DFT results

When Pt3AgAu2 (space group P-3m1) is calculated with r2SCAN meta-GGA, the N_5d(EF) of Pt in states/(eV·Pt atom) is 0.62, the N_4d(EF) of Ag in states/(eV·Ag atom) is 0.047 and the N_5d(EF) of Au in states/(eV·Au atom) is 0.084.

We ran r2SCAN meta-GGA on URuSb2 (space group P4/nmm) and found that its N_6d(EF) of U in states/(eV·U atom) is 0.37, its N_5f(EF) of U in states/(eV·U atom) is 1.26, its N_4d(EF) of Ru in states/(eV·Ru atom) is 0.52, its N_5s(EF) of Sb in states/(eV·Sb atom) is 0.019 and its N_5p(EF) of Sb in states/(eV·Sb atom) is 0.23.

We ran r2SCAN meta-GGA on WFeNiIr (space group I-4m2) and found that its N_5d(EF) of W in states/(eV·W atom) is 0.60, its N_3d(EF) of Fe in states/(eV·Fe atom) is 0.53, its N_3d(EF) of Ni in states/(eV·Ni atom) is 0.32 and its N_5d(EF) of Ir in states/(eV·Ir atom) is 0.27.

When Zr3Cu4Sn4 (space group I-42m) is calculated with r2SCAN meta-GGA, the N_4d(EF) of Zr in states/(eV·Zr atom) is 0.055, the N_3d(EF) of Cu in states/(eV·Cu atom) is 0.006, the N_5s(EF) of Sn in states/(eV·Sn atom) is 0.001 and the N_5p(EF) of Sn in states/(eV·Sn atom) is 0.024.

We ran r2SCAN meta-GGA on Sr2Au2Al (space group Fdd2) and found that its N_4d(EF) of Sr in states/(eV·Sr atom) is 0.70, its N_5d(EF) of Au in states/(eV·Au atom) is 0.077 and its N_3p(EF) of Al in states/(eV·Al atom) is 0.83.

When HfRhPtZn (space group F-43m) is calculated with r2SCAN meta-GGA, the N_5d(EF) of Hf in states/(eV·Hf atom) is 0.57, the N_4d(EF) of Rh in states/(eV·Rh atom) is 0.92, the N_5d(EF) of Pt in states/(eV·Pt atom) is 0.41 and the N_3d(EF) of Zn in states/(eV·Zn atom) is 0.008.

We ran r2SCAN+rVV10 on SrIrSb2 (space group Immm) and found that its N_4d(EF) of Sr in states/(eV·Sr atom) is 0.22, its N_5d(EF) of Ir in states/(eV·Ir atom) is 0.40, its N_5s(EF) of Sb in states/(eV·Sb atom) is 0.029 and its N_5p(EF) of Sb in states/(eV·Sb atom) is 0.30.

When Y2Ir3ZnGa4 (space group P-4m2) is calculated with r2SCAN meta-GGA, the N_4d(EF) of Y in states/(eV·Y atom) is 0.57, the N_5d(EF) of Ir in states/(eV·Ir atom) is 0.51, the N_3d(EF) of Zn in states/(eV·Zn atom) is 0.020, the N_4s(EF) of Ga in states/(eV·Ga atom) is 0.041 and the N_4p(EF) of Ga in states/(eV·Ga atom) is 0.38.

We ran r2SCAN meta-GGA on YSc2S2 (space group R-3m) and found that its N_4d(EF) of Y in states/(eV·Y atom) is 0.44, its N_3d(EF) of Sc in states/(eV·Sc atom) is 1.40 and its N_3p(EF) of S in states/(eV·S atom) is 0.075.

When YPbH (space group P-6m2) is calculated with r2SCAN meta-GGA, the N_4d(EF) of Y in states/(eV·Y atom) is 0.29, the N_6s(EF) of Pb in states/(eV·Pb atom) is 0.016, the N_6p(EF) of Pb in states/(eV·Pb atom) is 0.34 and the N_1s(EF) of H in states/(eV·H atom) is 0.005.

When In5Bi2Te (space group Cm) is calculated with r2SCAN+rVV10, the N_5s(EF) of In in states/(eV·In atom) is 0.14, the N_5p(EF) of In in states/(eV·In atom) is 0.28, the N_6s(EF) of Bi in states/(eV·Bi atom) is 0.044, the N_6p(EF) of Bi in states/(eV·Bi atom) is 0.47, the N_5s(EF) of Te in states/(eV·Te atom) is 0.031 and the N_5p(EF) of Te in states/(eV·Te atom) is 0.21.

We ran r2SCAN meta-GGA on Sc2Ti4Ga3N3 (space group C2/c) and found that its N_3d(EF) of Sc in states/(eV·Sc atom) is 0.51, its N_3d(EF) of Ti in states/(eV·Ti atom) is 0.63, its N_4s(EF) of Ga in states/(eV·Ga atom) is 0.037, its N_4p(EF) of Ga in states/(eV·Ga atom) is 0.16 and its N_2p(EF) of N in states/(eV·N atom) is 0.042.

When BaAu2As2 (space group C2/m) is calculated with r2SCAN meta-GGA, the N_5d(EF) of Ba in states/(eV·Ba atom) is 0.19, the N_5d(EF) of Au in states/(eV·Au atom) is 0.16, the N_4s(EF) of As in states/(eV·As atom) is 0.039 and the N_4p(EF) of As in states/(eV·As atom) is 0.63.

When La4RhPt (space group C2/c) is calculated with r2SCAN meta-GGA, the N_5d(EF) of La in states/(eV·La atom) is 1.10, the N_4f(EF) of La in states/(eV·La atom) is 0.10, the N_4d(EF) of Rh in states/(eV·Rh atom) is 0.18 and the N_5d(EF) of Pt in states/(eV·Pt atom) is 0.098.

When TiNi12Al3 (space group P4/mmm) is calculated with r2SCAN meta-GGA, the N_3d(EF) of Ti in states/(eV·Ti atom) is 0.23, the N_3d(EF) of Ni in states/(eV·Ni atom) is 0.66 and the N_3p(EF) of Al in states/(eV·Al atom) is 0.12.

We ran r2SCAN+rVV10 on Sn5Sb4As (space group I4/mmm) and found that its N_5s(EF) of Sn in states/(eV·Sn atom) is 0.10, its N_5p(EF) of Sn in states/(eV·Sn atom) is 0.22, its N_5s(EF) of Sb in states/(eV·Sb atom) is 0.030, its N_5p(EF) of Sb in states/(eV·Sb atom) is 0.34, its N_4s(EF) of As in states/(eV·As atom) is 0.023 and its N_4p(EF) of As in states/(eV·As atom) is 0.30.

We ran r2SCAN meta-GGA on Zr8Zn (space group I4/mmm) and found that its N_4d(EF) of Zr in states/(eV·Zr atom) is 1.01 and its N_3d(EF) of Zn in states/(eV·Zn atom) is 0.010.

We ran r2SCAN meta-GGA on delta-WC and found that its N_5d(EF) of W in states/(eV·W atom) is 0.19 and its N_2p(EF) of C in states/(eV·C atom) is 0.068.

When Zr2Sn (space group P4/nmm) is calculated with r2SCAN meta-GGA, the N_4d(EF) of Zr in states/(eV·Zr atom) is 0.77, the N_5s(EF) of Sn in states/(eV·Sn atom) is 0.006 and the N_5p(EF) of Sn in states/(eV·Sn atom) is 0.13.

When TiAu6Al (space group C2/m) is calculated with r2SCAN meta-GGA, the N_3d(EF) of Ti in states/(eV·Ti atom) is 1.21, the N_5d(EF) of Au in states/(eV·Au atom) is 0.067 and the N_3p(EF) of Al in states/(eV·Al atom) is 0.23.

When FeAgGa (space group P4/nmm) is calculated with r2SCAN meta-GGA, the N_3d(EF) of Fe in states/(eV·Fe atom) is 0.37, the N_4d(EF) of Ag in states/(eV·Ag atom) is 0.042, the N_4s(EF) of Ga in states/(eV·Ga atom) is 0.071 and the N_4p(EF) of Ga in states/(eV·Ga atom) is 0.22.

When MnPd7Au4 (space group P-1) is calculated with r2SCAN meta-GGA, the N_3d(EF) of Mn in states/(eV·Mn atom) is 0.067, the N_4d(EF) of Pd in states/(eV·Pd atom) is 0.59 and the N_5d(EF) of Au in states/(eV·Au atom) is 0.13.

We ran r2SCAN meta-GGA on MnFe5Co6 (space group Immm) and found that its N_3d(EF) of Mn in states/(eV·Mn atom) is 0.18, its N_3d(EF) of Fe in states/(eV·Fe atom) is 0.12 and its N_3d(EF) of Co in states/(eV·Co atom) is 0.079.

We ran r2SCAN meta-GGA on Y2Ni4SbAs3 (space group P-4m2) and found that its N_4d(EF) of Y in states/(eV·Y atom) is 0.45, its N_3d(EF) of Ni in states/(eV·Ni atom) is 0.59, its N_5s(EF) of Sb in states/(eV·Sb atom) is 0.042, its N_5p(EF) of Sb in states/(eV·Sb atom) is 0.25, its N_4s(EF) of As in states/(eV·As atom) is 0.047 and its N_4p(EF) of As in states/(eV·As atom) is 0.32.